We ran r²SCAN on Nb₂Ru₃Sn₂ (space group R3m, rhombohedral) (at 300 K) and found that its phonon thermal conductivity in the a direction inside one 100 nm grain is 6.4 W/m·K, its κL along b in a single 100 nm grain is 6.4 W/m·K and its c-axis κph within one 100 nm crystallite is 5.9 W/m·K.
We ran r²SCAN on Ba₃Nb₂O₂(PO₄)₄ (space group P1̄, triclinic) (at 300 K) and found that its phonon thermal conductivity in the a direction inside one 100 nm grain is 1.1 W/m·K, its κL along b in a single 100 nm grain is 0.72 W/m·K and its c-axis κph within one 100 nm crystallite is 0.77 W/m·K.
When double perovskite Ca₂InSbO₆ (at 300 K) is calculated with r²SCAN, the phonon thermal conductivity in the a direction inside one 100 nm grain is 3.6 W/m·K, the κL along b in a single 100 nm grain is 3.5 W/m·K and the c-axis κph within one 100 nm crystallite is 3.7 W/m·K.
When Sr₂Ca₂SbAsO (space group I4mm, tetragonal) (at 300 K) is calculated with r2SCAN+rVV10, the phonon thermal conductivity in the a direction inside one 100 nm grain is 3.3 W/m·K, the κL along b in a single 100 nm grain is 3.3 W/m·K and the c-axis κph within one 100 nm crystallite is 1.3 W/m·K.
We ran r²SCAN on monazite LaPO₄ (at 600 K) and found that its phonon thermal conductivity in the a direction inside one 100 nm grain is 2.1 W/m·K, its κL along b in a single 100 nm grain is 1.6 W/m·K and its c-axis κph within one 100 nm crystallite is 1.9 W/m·K.
We ran r²SCAN on ZnGaAlS₄ (space group I4̄, tetragonal) (at 600 K) and found that its phonon thermal conductivity in the a direction inside one 100 nm grain is 3.0 W/m·K, its κL along b in a single 100 nm grain is 3.0 W/m·K and its c-axis κph within one 100 nm crystallite is 3.9 W/m·K.
When Ca5Bi3F (space group I4/mcm) (at 300 K) is calculated with r2SCAN+rVV10, the phonon thermal conductivity in the a direction inside one 100 nm grain is 0.82 W/m·K, the κL along b in a single 100 nm grain is 0.82 W/m·K and the c-axis κph within one 100 nm crystallite is 0.90 W/m·K.
When TiGeTe6 (space group C2/m) (at 300 K) is calculated with r2SCAN+rVV10, the phonon thermal conductivity in the a direction inside one 100 nm grain is 0.31 W/m·K, the κL along b in a single 100 nm grain is 3.0 W/m·K and the c-axis κph within one 100 nm crystallite is 0.46 W/m·K.
When Sc₂Zr₅O₁₃ (space group R3, rhombohedral) (at 300 K) is calculated with r²SCAN, the phonon thermal conductivity in the a direction inside one 100 nm grain is 1.7 W/m·K, the κL along b in a single 100 nm grain is 1.7 W/m·K and the c-axis κph within one 100 nm crystallite is 1.8 W/m·K.
When MgSn(PO4)2 (space group C2/m) (at 300 K) is calculated with r²SCAN, the phonon thermal conductivity in the a direction inside one 100 nm grain is 5.0 W/m·K, the κL along b in a single 100 nm grain is 7.8 W/m·K and the c-axis κph within one 100 nm crystallite is 3.5 W/m·K.
When CaSO₃ (space group P2₁/c, monoclinic) (at 300 K) is calculated with r²SCAN, the phonon thermal conductivity in the a direction inside one 100 nm grain is 1.9 W/m·K, the κL along b in a single 100 nm grain is 3.1 W/m·K and the c-axis κph within one 100 nm crystallite is 2.9 W/m·K.
We ran r2SCAN+U on MgMnF₄ (space group P2₁/c, monoclinic) (at 300 K) and found that its phonon thermal conductivity in the a direction inside one 100 nm grain is 4.8 W/m·K, its κL along b in a single 100 nm grain is 4.6 W/m·K and its c-axis κph within one 100 nm crystallite is 5.6 W/m·K.
We ran r²SCAN on Er3CrS6 (space group Pnnm) (at 300 K) and found that its phonon thermal conductivity in the a direction inside one 100 nm grain is 1.0 W/m·K, its κL along b in a single 100 nm grain is 1.1 W/m·K and its c-axis κph within one 100 nm crystallite is 3.7 W/m·K.
We ran r²SCAN on Sc₂Se₃ (space group Immm, orthorhombic) (at 300 K) and found that its phonon thermal conductivity in the a direction inside one 100 nm grain is 5.6 W/m·K, its κL along b in a single 100 nm grain is 5.4 W/m·K and its c-axis κph within one 100 nm crystallite is 2.3 W/m·K.
When Mg₂GaTaN₄ (space group Pmn2₁, orthorhombic) (at 300 K) is calculated with r²SCAN, the phonon thermal conductivity in the a direction inside one 100 nm grain is 21 W/m·K, the κL along b in a single 100 nm grain is 9.9 W/m·K and the c-axis κph within one 100 nm crystallite is 17 W/m·K.
We ran r2SCAN+rVV10 on EuAl₂Se₄ (space group Cccm, orthorhombic) (at 300 K) and found that its phonon thermal conductivity in the a direction inside one 100 nm grain is 2.8 W/m·K, its κL along b in a single 100 nm grain is 1.4 W/m·K and its c-axis κph within one 100 nm crystallite is 1.1 W/m·K.
When Cs₂ZrSe₃ (space group Cmcm, orthorhombic) (at 300 K) is calculated with r2SCAN+rVV10, the phonon thermal conductivity in the a direction inside one 100 nm grain is 0.24 W/m·K, the κL along b in a single 100 nm grain is 0.32 W/m·K and the c-axis κph within one 100 nm crystallite is 1.0 W/m·K.
When Nd₃BeCrS₇ (space group P6₃, hexagonal) (at 600 K) is calculated with r²SCAN, the phonon thermal conductivity in the a direction inside one 100 nm grain is 0.83 W/m·K, the κL along b in a single 100 nm grain is 0.83 W/m·K and the c-axis κph within one 100 nm crystallite is 1.6 W/m·K.
We ran r²SCAN on ZrS (space group P4/nmm, tetragonal) (at 300 K) (remark: metallic, and in good metals electrons carry most of the heat; the lattice part leaves out scattering by electrons, so may be too high) and found that its phonon thermal conductivity in the a direction inside one 100 nm grain is 7.0 W/m·K, its κL along b in a single 100 nm grain is 7.0 W/m·K and its c-axis κph within one 100 nm crystallite is 1.6 W/m·K.
When SrZn₂O₃ (space group Immm, orthorhombic) (at 300 K) is calculated with r²SCAN, the phonon thermal conductivity in the a direction inside one 100 nm grain is 3.8 W/m·K, the κL along b in a single 100 nm grain is 3.7 W/m·K and the c-axis κph within one 100 nm crystallite is 2.9 W/m·K.
We ran r2SCAN+rVV10 on TlBiTe₂ (space group R3̄m, rhombohedral) (at 300 K) and found that its phonon thermal conductivity in the a direction inside one 100 nm grain is 1.1 W/m·K, its κL along b in a single 100 nm grain is 1.1 W/m·K and its c-axis κph within one 100 nm crystallite is 0.93 W/m·K.
We ran r2SCAN+rVV10 on In4SnSe8 (space group R3m) (at 600 K) and found that its phonon thermal conductivity in the a direction inside one 100 nm grain is 0.65 W/m·K, its κL along b in a single 100 nm grain is 0.65 W/m·K and its c-axis κph within one 100 nm crystallite is 0.70 W/m·K.
We ran r2SCAN+U on Fe₃O₂(PO₄)₂ (space group P2₁/c, monoclinic) (at 300 K) and found that its phonon thermal conductivity in the a direction inside one 100 nm grain is 2.4 W/m·K, its κL along b in a single 100 nm grain is 2.6 W/m·K and its c-axis κph within one 100 nm crystallite is 2.5 W/m·K.
We ran r²SCAN on LaSc3(BO3)4 (space group C2/c) (at 600 K) and found that its phonon thermal conductivity in the a direction inside one 100 nm grain is 1.8 W/m·K, its κL along b in a single 100 nm grain is 2.2 W/m·K and its c-axis κph within one 100 nm crystallite is 1.6 W/m·K.
When Ca3RuO6 (space group R-3) (at 300 K) is calculated with r²SCAN (remark: metallic, and in good metals electrons carry most of the heat; the lattice part leaves out scattering by electrons, so may be too high), the phonon thermal conductivity in the a direction inside one 100 nm grain is 4.3 W/m·K, the κL along b in a single 100 nm grain is 4.3 W/m·K and the c-axis κph within one 100 nm crystallite is 3.5 W/m·K.
We ran r²SCAN on PdSiF₆ (space group R3̄, rhombohedral) (at 600 K) and found that its phonon thermal conductivity in the a direction inside one 100 nm grain is 2.6 W/m·K, its κL along b in a single 100 nm grain is 2.6 W/m·K and its c-axis κph within one 100 nm crystallite is 3.2 W/m·K.
When Sr₅Ga₂N₄ (space group Cmce, orthorhombic) (at 300 K) is calculated with r²SCAN, the phonon thermal conductivity in the a direction inside one 100 nm grain is 2.1 W/m·K, the κL along b in a single 100 nm grain is 2.1 W/m·K and the c-axis κph within one 100 nm crystallite is 1.2 W/m·K.
When Li₂CaGeO₄ (space group I4̄2m, tetragonal) (at 600 K) is calculated with r²SCAN, the phonon thermal conductivity in the a direction inside one 100 nm grain is 3.7 W/m·K, the κL along b in a single 100 nm grain is 3.7 W/m·K and the c-axis κph within one 100 nm crystallite is 2.4 W/m·K.
When CoGa2S4 (space group I-4) (at 300 K) is calculated with r²SCAN, the phonon thermal conductivity in the a direction inside one 100 nm grain is 6.6 W/m·K, the κL along b in a single 100 nm grain is 6.6 W/m·K and the c-axis κph within one 100 nm crystallite is 8.3 W/m·K.
When LiMnVF₆ (space group P4₂nm, tetragonal) (at 300 K) is calculated with r2SCAN+U, the phonon thermal conductivity in the a direction inside one 100 nm grain is 2.2 W/m·K, the κL along b in a single 100 nm grain is 2.2 W/m·K and the c-axis κph within one 100 nm crystallite is 2.0 W/m·K.
When CaSeO₄ (space group I4₁/a, tetragonal) (at 300 K) is calculated with r²SCAN, the phonon thermal conductivity in the a direction inside one 100 nm grain is 3.8 W/m·K, the κL along b in a single 100 nm grain is 3.8 W/m·K and the c-axis κph within one 100 nm crystallite is 2.9 W/m·K.
When Cr₂VS₄ (space group C2/m, monoclinic) (at 300 K) is calculated with r²SCAN, the phonon thermal conductivity in the a direction inside one 100 nm grain is 6.2 W/m·K, the κL along b in a single 100 nm grain is 10 W/m·K and the c-axis κph within one 100 nm crystallite is 7.8 W/m·K.